Simulation summary

Cd4GeO8Si (space group No. 10) | HSE06 | conventional cell volume 156.8 Å³ | number of formula units Z 1 | volume per atom 11.20 Å³
O8Sc2V3 (space group No. 12) | PBEsol | volume of the conventional unit cell 276.9 Å³ | number of formula units Z 2